We ran r2SCAN+U+rVV10 on CoSrI₄ (I4₁/amd) and found that its magnitude of CQ(Co) is 19.7 MHz, its Co NQR frequency ν_NQR (highest line) is 4.23 MHz, its Vzz(I) is 27.4 ×10²¹ V/m², its iodine electric field gradient (EFG) asymmetry parameter is 0.61, its magnitude of CQ(I) is 455 MHz and its I NQR frequency ν_NQR (highest line) is 129 MHz.
We ran DFT (r2SCAN) on K₂HBO₂ (Cmc2₁) and found that its magnitude of CQ(H) is 0.093 MHz, its H NQR frequency ν_NQR (highest line) is 0.071 MHz, its Vzz(B) is 2.71 ×10²¹ V/m², its boron electric field gradient (EFG) asymmetry parameter is 0.57, its magnitude of CQ(B) is 2.66 MHz and its B NQR frequency ν_NQR (highest line) is 1.40 MHz.